Calculated properties

When Mn2GaAl (Pmmm) is calculated with r²SCAN, the unit cell volume is 55.96 Å³, the number of atoms in the cell is 4 and the volume per atom is 13.99 Å³. When Sr4ZnSi3 (Pmm2) is calculated with GGA-PBEsol, the volume of the conventional unit cell is 222.6 Å³, the number of formula units Z is 1 and the volume per atom is 27.83 Å³. When Pt2Sn3 (P6_3/mmc) is calculated with r²SCAN, the unit cell volume is 216.4 Å³ and the number of atoms in the cell is 10. We ran PET-OMAD-S (machine-learned potential) on LiCu3 (I4/mmm) and found that its unit cell volume (Z = 2) is 91.55 Å³. We ran GGA-PBEsol on NbVPt14 (P-1) and found that its cell volume is 239.3 Å³ and its number of formula units Z is 1. We ran HSE06 on GaAlBP3 (Cm) and found that its conventional cell volume is 205.3 Å³ and its number of atoms in the cell is 12. We ran GGA-PBEsol on Zr4CN (Cmmm) and found that its unit-cell volume is 194.0 Å³ and its number of atoms in the cell is 12. When V3HgN2 (P6_3/mmc) is calculated with r²SCAN, the unit cell volume is 137.4 Å³ and the number of formula units Z is 2. When zirconium monoarsenide (ZrAs) (R3m) is calculated with SevenNet-0 (machine-learned potential), the conventional cell volume (hexagonal axes, Z = 6) is 249.0 Å³. When CoAgCu (C2/m) is calculated with MACE-MPA-0 (machine-learned potential), the volume of the unit cell is 165.5 Å³, the number of formula units Z is 4 and the volume per atom is 13.79 Å³. When AgGaSiS4 (I-4) is calculated with r²SCAN, the unit cell volume (14 atoms) is 310.1 Å³. When BaAuCd3 (I4mm) is calculated with r²SCAN, the volume of the unit cell (Z = 2) is 270.7 Å³ and the volume per atom is 27.07 Å³.